Computed values

r2SCAN run on Cu [Fm-3m], dilute Zn solute (remark: it replaces Cu) finished: solution energy relative to the elemental solute = -0.28 eV, solution enthalpy at the solid solubility limit = 0.02 eV, solute relaxation volume = 1.7 Å³ per solute atom, strongest solute–vacancy binding energy among neighboring sites = 0.09 eV
r2SCAN run on CdPbSeTe [No. 129], pressurized to 3 GPa (remark: doubtful) finished: optical reflectivity at a wavelength of 589 nm = 47.42 %, refractive index at 589 nm = 4.232, extinction coefficient k at 589 nm = 2.195
HSE06 run on strontium gallate [No. 14], hole transport (remark: The holes are so heavy that they may hop rather than move in bands, which the calculation assumes) finished: maximum S²σ/τ at 300 K = 3.4 ×10¹⁰ W/(m K² s), maximum S²σ/τ at 600 K = 4.8 ×10¹⁰ W/(m K² s), maximum S²σ/τ at 900 K = 4.9 ×10¹⁰ W/(m K² s)
r2SCAN run on La2Y3 [R-3m], (10-11) surface, 9.3 Å film finished: density of electronic states g(E) within roughly 0.2 eV on either side of the Fermi level = 1.664 states/eV per atom
r2SCAN run on Ag2Au5La5 [No. 12] finished: imaginary part of the interband dielectric function at 0.5 eV = 96, imaginary part of the interband dielectric function at 0.75 eV = 56, imaginary part of the interband dielectric function at 1 eV = 40, imaginary part of the interband dielectric function at 1.25 eV = 29, imaginary part of the interband dielectric function at 1.5 eV = 20, imaginary part of the interband dielectric function at 2 eV = 11
HSE06+SOC run on Ba2S5ZnZr [No. 36] finished: intrinsic a-axis conductivity normalised by the relaxation time τ at 900 K = 0.00028 ×10¹⁸ per Ω m s, intrinsic b-axis conductivity per unit relaxation time (σ_b/τ) at T = 900 K = 2.3e-05 ×10¹⁸ per Ω m s, conductivity-to-relaxation-time ratio (undoped, c direction, 900 K) = 9.2e-05 ×10¹⁸ per Ω m s
r2SCAN+rVV10 run on PtS2Sn [No. 31] finished: magnetic moment = 0.0 Bohr magnetons per atom
HSE06 run on PtS8Ti4 [No. 12] finished: calculated E_gap with SO coupling = 0.00 eV
r2SCAN0 run on Al3N4Sc [No. 215] finished: mixing energy relative to AlN and ScN in the F-43m structure = 97.54 meV per atom
PET-OMat-S (machine-learned potential) run on Hg2Mg2Te5Zn [No. 160] finished: cell volume per atom = 34 Å3/atom
r2SCAN run on Ba2Zn3As2O2 [I4/mmm] finished: average Bader charge of Ba = 1.45 e, average Bader charge of Zn = 0.74 e, average Bader charge of As = -1.19 e, average Bader charge of O = -1.37 e
r2SCAN with HSE06 band edges run on La3O6Y [No. 148], substitutional nitrogen on the oxygen site, 18f site, fractional coordinates 0.03, 0.21, 0.41 finished: zero-phonon line energy E_ZPL for capture of an electron by the defect with charge 0 = 3.11 eV, mean phonon energy ħω for electron capture at q = 0 = 44 meV, lower bound on the Huang–Rhys factor S for electron capture in charge state 0 = 23.4, classical CC-diagram barrier to nonradiative electron trapping by a defect of charge 0 = 1.07 eV, free-to-bound emission peak (radiative electron capture, initial q = 0) = 2.09 eV
r2SCAN run on Ta2Nb5Al [I4/mmm] finished: B_0 = 173 GPa
r2SCAN run on Cr4IrW [No. 216], Mössbauer hyperfine parameters of 193Ir finished: isomer shift at Ir nuclei with respect to a metallic Ir absorber = 0.64 mm/s, quadrupole splitting ΔE_Q of Ir = 0.00 mm/s
r2SCAN run on Ag5Mg4Y [No. 123] finished: L* = 84, a* value = 1, yellowness (b*) = -6, CIELAB chroma = 6
r2SCAN+rVV10 run on orthorhombic Ag2BaSnS4(001) on top of orthorhombic NdBO3(101) finished: interfacial work of separation = 0.69 J m-2, closest atomic contact across the interface = 2.55 Å, dipole-induced potential shift at the interface = 1.10 eV
PET-OMat-S (machine-learned potential) run on Ag2Au2La [No. 139] finished: cell volume per atom = 23 Å3/atom
r2SCAN run on F6PbSr2 [No. 71] finished: heat capacity per unit mass at constant volume and 298 K = 0.416 J g⁻¹ K⁻¹
r2SCAN run on AlCaLaRh2 [No. 44] finished: cell volume per atom = 21 Å3/atom
PBEsol run on cadmium(II) oxide [No. 87], +2.4% uniaxial deformation along [100] finished: lowest zone-centre optic mode frequency (negative when imaginary) = 38.26 1/cm
r2SCAN run on KNpPtS3 [No. 63] finished: electronic DOS at the Fermi energy = 0.31 per eV per atom
r2SCAN+rVV10 run on amorphous In71Si29 oxide (remark: a learned potential made the glass) finished: harmonic heat capacity at 500 K = 0.494 J g⁻¹ K⁻¹, harmonic heat capacity at 600 K = 0.514 J g⁻¹ K⁻¹
r2SCAN run on SrYAgS3 [Pnma] finished: CBM effective mass = 0.85 m_e
r2SCAN+SOC run on AgCu2S4Ta [No. 121] finished: spin-splitting energy ΔE (VB) = 0.00 meV, conduction-electron spin splitting = 0.00 meV